Computed values

| crystal | symmetry | functional | result | experiment |
|---|---|---|---|---|
| AlO$_4$V | Cmcm | r2SCAN | G-modulus 75.7 GPa; Young's modulus 188 GPa; Poisson's ratio 0.24; crystallographic density D$_x$ 3.65 g/cm³; modulus of hydrostatic compression 117 GPa; universal elastic anisotropy (A$_U$) 0.36 | - |
| ErMo(CN)8·4H2O | P4/nmm | r2SCAN+rVV10 | G-modulus 16.5 GPa; Young's modulus 43.2 GPa; Poisson's ratio 0.31; crystallographic density D$_x$ 2.18 g/cm³; modulus of hydrostatic compression 37.0 GPa; universal elastic anisotropy (A$_U$) 2.3 | - |
| CoNiTi$_6$ | I4/mmm | r2SCAN | G-modulus 60.4 GPa; Young's modulus 156 GPa; Poisson's ratio 0.29; crystallographic density D$_x$ 5.53 g/cm³; modulus of hydrostatic compression 124 GPa; universal elastic anisotropy (A$_U$) 0.76 | - |
| F$_{40}$In$_7$Mg$_8$W | C2 | r2SCAN | G-modulus 39 GPa; Young's modulus 103 GPa | - |
| Ba3CrHf2O9 | C2/m | r2SCAN+U | G-modulus 110 GPa; Young's modulus 272 GPa; Poisson's ratio 0.23; crystallographic density D$_x$ 7.82 g/cm³; modulus of hydrostatic compression 170 GPa; universal elastic anisotropy (A$_U$) 0.01 | - |
| IrO$_6$Rh$_2$ | P4$_2$/mnm | r2SCAN | G-modulus 106 GPa; Young's modulus 281 GPa; Poisson's ratio 0.33; crystallographic density D$_x$ 8.72 g/cm³; modulus of hydrostatic compression 269 GPa; universal elastic anisotropy (A$_U$) 2.8 | - |
| Ca$_2$P$_2$Se$_6$ | P2$_1$/c | r2SCAN | G-modulus 17.7 GPa; Young's modulus 45.3 GPa; Poisson's ratio 0.28; crystallographic density D$_x$ 4.04 g/cm³; modulus of hydrostatic compression 33.8 GPa; universal elastic anisotropy (A$_U$) 0.24 | - |
| Br$_4$STl$_6$ | P4/mnc | r2SCAN+rVV10 | G-modulus 11.4 GPa; Young's modulus 28.8 GPa; Poisson's ratio 0.26; crystallographic density D$_x$ 7.55 g/cm³; modulus of hydrostatic compression 19.9 GPa; universal elastic anisotropy (A$_U$) 0.15 | - |
| Pt$_2$ScSrTi | I$\bar{4}$m2 | r2SCAN | G-modulus 31.3 GPa; Young's modulus 84.6 GPa; Poisson's ratio 0.35; crystallographic density D$_x$ 8.57 g/cm³; modulus of hydrostatic compression 94.9 GPa; universal elastic anisotropy (A$_U$) 0.09 | - |
| Al$_2$MgPd$_3$ | P4/mmm | r2SCAN | G-modulus 53.8 GPa; Young's modulus 142 GPa; Poisson's ratio 0.32; crystallographic density D$_x$ 7.44 g/cm³; modulus of hydrostatic compression 133 GPa; universal elastic anisotropy (A$_U$) 1.0 | - |
| FNbO$_2$ | R$\bar{3}$m | r2SCAN | G-modulus 18 GPa; Young's modulus 50 GPa | - |
| MnN$_3$U$_2$ | Immm | r2SCAN | G-modulus 103 GPa; Young's modulus 263 GPa; Poisson's ratio 0.27; crystallographic density D$_x$ 12.3 g/cm³; modulus of hydrostatic compression 189 GPa; universal elastic anisotropy (A$_U$) 0.56 | density 12.587 g/cm³ (from lattice constants) |